compound	symmetry	method	result
Ge1 O3 Ra1	P6_3/mmc	HSEsol	unit cell volume 143.5 Å³; number of atoms in the cell 10; volume per atom 14.35 Å³
Ge1 Hf3 O8	P2	PBEsol	unit cell volume (Z = 1) 134.2 Å³
Au5InS4	P-1	PBEsol	unit cell volume 214.6 Å³; number of formula units Z 1
hexagonal FeTe	P63/mmc	CHGNet 0.3.0 (machine-learned potential)	cell volume V (4 atoms) 73.72 Å³
Ag2 Mn1 O6 Tl2	C2/m	r2SCAN	volume of the unit cell (Z = 2) 337.7 Å³
B3 Lu1 O6	Pca2_1	r2SCAN	cell volume V (40 atoms) 335.2 Å³
Al1 Pt4 Zn3	I4/mmm	HSE06	volume of the conventional unit cell (Z = 2) 228.2 Å³
Ba1 C1 Co2 O1	Fmmm	PBE	conventional cell volume 693.0 Å³; number of formula units Z 8
B2 Ga1 N1 P2	P3m1	PBEsol	volume of the conventional unit cell (Z = 1) 70.08 Å³
Bi1 Ga1 H6	Fm-3m	PET-OMAD-S (machine-learned potential)	conventional cell volume (Z = 4) 446.5 Å³
Cu2 Hf1 Se5 Sr2	C2/m	r2SCAN	unit cell volume (20 atoms) 468.1 Å³
HgTe (mercuric telluride)	F-43m	r2SCAN+rVV10	volume of the unit cell (Z = 4) 279.8 Å³
Hf1 Mo2 N6 W3	P-3m1	PBEsol	volume of the conventional unit cell 121.5 Å³; number of atoms in the cell 12
santarosaite (copper(II) metaborate)	-	PBE	conventional cell volume 764.4 Å³; number of formula units Z 12; volume per atom 9.100 Å³
Rh2 Ru1	P-3m1	PET-MAD-S 1.6 (machine-learned potential)	cell volume V 40.79 Å³; number of atoms in the cell 3
B2 RuAl	Pm-3m	r2SCAN	unit cell volume 26.54 Å³; number of atoms in the cell 2
Al1 Ga2 N4 Y1	Cm	PET-OMAD-S (machine-learned potential)	unit cell volume 166.8 Å³; number of atoms in the cell 16
In1 Sc2 Zr1	P4/mmm	r2SCAN	unit-cell volume (Z = 1) 92.58 Å³; volume per atom 23.14 Å³
As1 Cu3 S4	I-42m	r2SCAN	unit cell volume (16 atoms) 289.8 Å³
Al1 Cu2 In1 Pd2 Ti2	P-4m2	r2SCAN	unit-cell volume (8 atoms) 119.7 Å³
Al3 Mn2	I4/mmm	r2SCAN+rVV10	unit cell volume (10 atoms) 141.0 Å³
Cd6 S1 Se2 Te3	C2	r2SCAN	cell volume 613.0 Å³; number of formula units Z 2
Cs1 F6 Na1 Ni1	F-43m	PBE	cell volume V (Z = 4) 655.5 Å³
Cd5 Mg2 S6 Se1	R3m	r2SCAN	volume of the conventional unit cell (hexagonal axes, Z = 3) 1055 Å³; volume per atom 25.11 Å³